DFT results

| Crystal | Symmetry | Theory | Result |
|---|---|---|---|
| CuO12V5 | C2, no. 5 | r2SCAN+U | MFP above which phonons contribute half of κL at 300 K from the Boltzmann transport equation with r²SCAN+U 2.4 nm; four-phonon scattering fraction for heat-carrying modes at 300 K from the Boltzmann transport equation with r2SCAN+U 28.6 %; r2SCAN+U isotope effect P = κ_pure/κ_nat − 1 on the lattice thermal conductivity at 300 K 0.08 % |
| CaO12P4V | C2/c, no. 15 | r2SCAN+U | MFP above which phonons contribute half of κL at 300 K from the Boltzmann transport equation with r²SCAN+U 2.6 nm; four-phonon scattering fraction for heat-carrying modes at 300 K from the Boltzmann transport equation with r2SCAN+U 35.6 % |
| beta-NiO4U | - | r2SCAN+U | MFP above which phonons contribute half of κL at 300 K from the Boltzmann transport equation with r²SCAN+U 21.4 nm; four-phonon scattering fraction for heat-carrying modes at 300 K from the Boltzmann transport equation with r2SCAN+U 6.6 % |